hexagonal Mn3Ge in P63/mmc was studied in r2SCAN+D4, where its conventional cell volume (Z = 2) equals 107.6 Å³.
Within DFT-PBEsol, β-cristobalite-type germanium dioxide in I-42d is found to have a unit-cell volume of 193.4 Å³ and a number of formula units Z of 4.
Within MS-PBEl, ScCuGa2 in R-3m is found to have a unit cell volume (hexagonal axes, Z = 3) of 203.6 Å³.
Within DFT (r2SCAN), orthorhombic Cr2 S4 Y1 in Imma is found to have a volume of the conventional unit cell of 571.2 Å³ and a number of formula units Z of 4.
Within SevenNet-l3i5 (machine-learned potential), monoclinic Cu1 Ga1 O4 Si1 in Cc (remark: doubtful: it relaxed to a cell whose proportions differ from the given one's by over 8%) is found to have a volume of the unit cell (28 atoms) of 327.8 Å³.
Rb2PdC2 in P-3m1 was studied in PET-OMAD-S (machine-learned potential), where its cell volume V (5 atoms) equals 128.9 Å³.
Cu2O in Pn-3m was studied in PET-OMAD-S (machine-learned potential), where its unit cell volume equals 75.41 Å³ and its number of formula units Z equals 2.
orthorhombic Co1 Cr1 Ga1 O4 in Imma was studied in DFT (r2SCAN), where its cell volume equals 289.0 Å³ and its number of atoms in the cell equals 28.
Within r2SCAN+rVV10, monoclinic In1 Te3 V1 in P2<sub>1</sub>/m is found to have a conventional cell volume (Z = 4) of 615.4 Å³ and a volume per atom of 30.77 Å³.
Within DFT (r2SCAN), TiCoPt in I4mm is found to have a unit cell volume (6 atoms) of 85.02 Å³ and a volume per atom of 14.17 Å³.
monoclinic Cd1 Hg3 Mg1 O5 in Cm was studied in DFT-PBEsol, where its unit cell volume equals 265.0 Å³, its number of formula units Z equals 2 and its volume per atom equals 13.25 Å³.
Within DFT (r2SCAN), orthorhombic Mo1 S4 Sn1 in Cmmm is found to have a unit cell volume (Z = 2) of 253.9 Å³.
cubic calcium zirconate was studied in DFT-PBE, where its conventional cell volume equals 70.86 Å³ and its number of atoms in the cell equals 5.
rhombohedral Au1 P1 Sr2 in R3m was studied in DFT (r2SCAN), where its conventional cell volume (hexagonal axes) equals 382.3 Å³ and its number of atoms in the cell equals 12.
Pd6Ag3Ge in P21/m was studied in DFT (r2SCAN), where its cell volume V equals 313.0 Å³ and its number of atoms in the cell equals 20.
tetragonal Cd2 Li3 Mg1 P3 in I-4m2 was studied in DFT (r2SCAN), where its unit-cell volume equals 333.4 Å³ and its number of formula units Z equals 2.
SiSe in Cmcm was studied in rev-vdW-DF2, where its unit-cell volume (Z = 4) equals 166.8 Å³.
tetragonal Bi1 O1 S2 Sc1 in P4/nmm was studied in DFT-PBEsol, where its unit cell volume (Z = 2) equals 187.8 Å³ and its volume per atom equals 18.78 Å³.
Within OFR2, Au4SnSb in P4mm is found to have a cell volume V (6 atoms) of 121.3 Å³.
hexagonal ordered ZrIrIn<sub>0.5</sub>Al<sub>0.5</sub> in P-6m2 was studied in AM05, where its volume of the unit cell equals 103.2 Å³ and its number of atoms in the cell equals 6.
Within DFT-PBEsol, cubic Ag1 In1 Li2 in F-43m is found to have a volume of the unit cell of 272.9 Å³ and a number of formula units Z of 4.
Within PBE+D3(BJ), PbSb4Te7 in P-3m1 is found to have a volume of the conventional unit cell of 382.0 Å³ and a number of formula units Z of 1.
Within DFT-PBEsol, triclinic Hg2 S1 Se3 Si1 in P1 is found to have a volume of the conventional unit cell of 173.5 Å³ and a number of atoms in the cell of 7.
orthorhombic Au1 Cu1 O2 in Imma was studied in DFT (r2SCAN), where its unit cell volume (16 atoms) equals 219.2 Å³.
Within DFT-PBEsol, cubic Ba6 Mg1 O2 Pb1 in Fm-3m is found to have a cell volume V of 1294 Å³ and a number of atoms in the cell of 40.
tetragonal LiBO<sub>2</sub> (lithium metaborate) in P-4m2 was studied in DFT (r2SCAN), where its cell volume (4 atoms) equals 28.12 Å³.
orthorhombic B2 Ga1 In4 P7 in Imm2 was studied in DFT-PBEsol, where its cell volume V (Z = 2) equals 557.9 Å³.
monoclinic Cr1 Ru3 Ta6 in P2<sub>1</sub>/m was studied in DFT (r2SCAN), where its volume of the unit cell (20 atoms) equals 317.4 Å³.
cubic C1 Si7 in P-43m was studied in DFT (LDA), where its conventional cell volume equals 135.3 Å³, its number of formula units Z equals 1 and its volume per atom equals 16.91 Å³.
Within DFT-PBE, rhombohedral ordered IrGe<sub>0.25</sub>Si<sub>0.75</sub> in R3 is found to have a volume of the unit cell (hexagonal axes, 24 atoms) of 331.9 Å³.
trigonal ordered AlP<sub>0.25</sub>As<sub>0.5</sub>Sb<sub>0.25</sub> in P3m1 was studied in PET-MAD-S 1.6 (machine-learned potential), where its cell volume V (8 atoms) equals 190.9 Å³ and its volume per atom equals 23.86 Å³.
Within DFT (LDA), trigonal Al1 N6 Sc4 Y1 in P-3m1 is found to have a cell volume V of 130.5 Å³ and a number of formula units Z of 1.